Simulation summary

Bi2FeAlO6 (R3, #146) was studied in SevenNet-l3i5 (machine-learned potential), where its unit cell volume (hexagonal axes) equals 363.5 Å³, its number of atoms in the cell equals 30 and its volume per atom equals 12.12 Å³.
ordered Sr2CaSn0.5Ge0.5Se4 (C2/m, #12) was studied in PET-OMat-S (machine-learned potential), where its unit cell volume equals 920.8 Å³ and its number of atoms in the cell equals 32.
Within r2SCAN, Nb2CGe MAX phase (P63/mmc) is found to have a unit cell volume (Z = 2) of 114.9 Å³.
SrCo2Zn9 (I4_1/amd, #141) was studied in r2SCAN, where its unit cell volume equals 739.2 Å³ and its number of atoms in the cell equals 48.
Within r2SCAN, BaIn2 (P6/mmm, #191) is found to have a unit cell volume (Z = 1) of 108.9 Å³.
LaPtSi2 (Cmcm) was studied in PBEsol, where its unit cell volume equals 307.4 Å³ and its number of atoms in the cell equals 16.
orthorhombic chromium monoboride was studied in PET-OMat-S (machine-learned potential), where its unit cell volume (8 atoms) equals 66.66 Å³ and its volume per atom equals 8.332 Å³.
Within PBEsol, Au2In3Ag (R3m, #160) is found to have a unit cell volume (hexagonal axes, 18 atoms) of 401.8 Å³ and a volume per atom of 22.32 Å³.
A15 triniobium aluminide (Pm-3n, #223) was studied in r2SCAN, where its unit cell volume (8 atoms) equals 139.4 Å³.
In2AlP2Bi (P3m1, #156) was studied in PET-OMAD-S (machine-learned potential), where its unit cell volume equals 161.6 Å³ and its number of atoms in the cell equals 6.
strontium (C2/m, #12) was studied in PET-OMAD-S (machine-learned potential), where its unit cell volume equals 312.4 Å³, its number of atoms in the cell equals 6 and its volume per atom equals 52.07 Å³.
Within PBE, UHg2Zn2 (I4/mmm, #139) is found to have a unit cell volume (Z = 2) of 221.0 Å³ and a volume per atom of 22.10 Å³.
ScBiO3 (Pnma) was studied in r2SCAN+D3(BJ)-ATM, where its unit cell volume equals 259.6 Å³ and its number of atoms in the cell equals 20.
HfSiC2 (P3m1) was studied in optB88-vdW, where its unit cell volume (Z = 1) equals 52.89 Å³.
Ni9AuPb2 (P4/mmm, #123) was studied in SevenNet-l3i5 (machine-learned potential), where its unit cell volume (12 atoms) equals 160.5 Å³.
BaCr2As2 (I4/mmm) was studied in RPBE, where its unit cell volume (10 atoms) equals 228.8 Å³.
Lu2Ta3ReRu8OsSn5 (I-4m2, #119) was studied in r2SCAN, where its unit cell volume (Z = 2) equals 657.2 Å³.
HfZr3Mn4Rh4Ge4 (P-43m, #215) was studied in r2SCAN, where its unit cell volume equals 233.3 Å³, its number of formula units Z equals 1 and its volume per atom equals 14.58 Å³.
Within PBEsol, WAl (Fd-3m, #227) is found to have a unit cell volume (Z = 8) of 239.0 Å³.
PuFeSi2 (Cmcm, #63) was studied in r2SCAN, where its unit cell volume equals 270.9 Å³ and its number of formula units Z equals 4.
Within r2SCAN, KLa4In2N3 (P2_1/m, #11) is found to have a unit cell volume (20 atoms) of 499.8 Å³.
Within MACE-MPA-0 (machine-learned potential), Cd2SnMgO4 (Pmm2, #25) is found to have a unit cell volume of 132.9 Å³ and a number of formula units Z of 1.
Sn2STe3 (Cm, #8) was studied in HSE06+D3(BJ), where its unit cell volume equals 394.1 Å³ and its number of formula units Z equals 2.
Cu2B2O5 (P-1, #2) was studied in r2SCAN, where its unit cell volume (18 atoms) equals 177.1 Å³.
K4NaNi3F12 (Im-3m) was studied in r2SCAN+U, where its unit cell volume (Z = 2) equals 527.2 Å³.
NbNO (C2/m, #12) was studied in MACE-MPA-0 (machine-learned potential), where its unit cell volume (24 atoms) equals 339.8 Å³.
Within EAM (force field), FeCoNi (P3m1, #156) is found to have a unit cell volume of 33.50 Å³, a number of formula units Z of 1 and a volume per atom of 11.17 Å³.
Li3SrAg2 (P6/mmm, #191) was studied in r2SCAN, where its unit cell volume (Z = 1) equals 132.2 Å³.
Within r2SCAN, Ba3Ru2P4 (P4_12_12, #92) is found to have a unit cell volume (Z = 4) of 971.6 Å³.
Within AM05, BaAuCuZn (R3m, #160) is found to have a unit cell volume (hexagonal axes, Z = 3) of 276.1 Å³.
BaGa2 (Fd-3m, #227) was studied in PBEsol, where its unit cell volume (24 atoms) equals 569.8 Å³.
Within CAM-B3LYP, Ga2GeTe (I-42d) is found to have a unit cell volume (Z = 4) of 427.6 Å³ and a volume per atom of 26.72 Å³.